Computed values

D019 Fe3Ge | hybrid DFT (HSE06) | total spin moment: 8.84 μB/formula unit
Zn2As2O7 in C2/m | r2SCAN+rVV10 | total spin moment: 0.00 μB/formula unit
AgVS2 in C2/m | DFT (r2SCAN) | total spin moment: 0.00 μB/formula unit
Si2TeO7 in P-31c | r2SCAN+U | total spin moment: 0.00 μB/formula unit
UAs in Fm-3m | r2SCAN+SOC (remark: another spin order may be lower) | total spin moment: 2.29 μB/formula unit
NiAs-type iron telluride | hybrid DFT (HSE06) (remark: other calculations of this phase find no net moment) | total spin moment: 2.72 μB/formula unit
Fe3Ir in Pmmn | hybrid DFT (HSE06) (remark: other calculations of this phase find no net moment) | total spin moment: 9.74 μB/formula unit
MgSbTe2I in P321 | rev-vdW-DF2 | total spin moment: 0.00 μB/formula unit
Bi2Re3O12 in I4/mmm | DFT (r2SCAN) | total spin moment: 0.00 μB/formula unit
HfSi3 in Cmmm | DFT (r2SCAN) | total spin moment: 0.00 μB/formula unit
MnRhSb6 in C2/m | DFT (LDA) (remark: other calculations of this phase find no net moment) | total spin moment: 1.99 μB/formula unit
Y3Ag2Al3 in Cmcm | DFT (r2SCAN) | total spin moment: 0.00 μB/formula unit
CsPb2S2F in Imm2 | DFT (r2SCAN) | total spin moment: 0.00 μB/formula unit
TiCo in Pm-3m | revTPSS (remark: doubtful) | total spin moment: 0.89 μB/formula unit
LiAgB2S4 in F222 | DFT (r2SCAN) | total spin moment: 0.00 μB/formula unit
Mn7Co in Pmmm | DFT (PBE) (remark: another spin order may be lower) | total spin moment: 0.72 μB/formula unit
Ba4Zn3GeF16 in P1 | DFT (r2SCAN) | total spin moment: 0.00 μB/formula unit
Cr3Co in Pm-3n | DFT (r2SCAN) | total spin moment: 2.60 μB/formula unit
Cr4AgCdSe8 in F-43m | PBEsol+SOC | total spin moment: 11.13 μB/formula unit
SrSnC in Immm | DFT (r2SCAN) | total spin moment: 0.00 μB/formula unit
Mn3W2O8 in C2/c | r2SCAN+U | total spin moment: 0.00 μB/formula unit
ZrGe2O6 in P42/mnm | DFT (r2SCAN) | total spin moment: 0.00 μB/formula unit
barium tetragermanate in C2 | DFT (r2SCAN) | total spin moment: 0.00 μB/formula unit
SrRuTeO6 in P312 | DFT (PBEsol) (remark: other calculations of this phase find no net moment) | total spin moment: 2.00 μB/formula unit